{"formula": "hexagonal KZn₄Ga", "sg": "P6̄m2", "xc": "r2SCAN+rVV10", "volume of the conventional unit cell (Z = 1) [Å³]": 112.6}
{"formula": "AlIn2Se2S2", "sg": "C2/m", "xc": "PET-OMat-S (machine-learned potential)", "volume of the conventional unit cell [Å³]": 320.3, "number of atoms in the cell": 14, "volume per atom [Å³]": 22.88}